Simulation summary

| compound | symmetry | theory | Ga 4s partial density of states at the Fermi level per eV per Ga atom | Ga 4p partial density of states at the Fermi level per eV per Ga atom | N 2p partial density of states at the Fermi level per eV per N atom |
|---|---|---|---|---|---|
| MgGaN | P4/nmm, No. 129 | r²SCAN | 0.049 | 0.14 | 0.051 |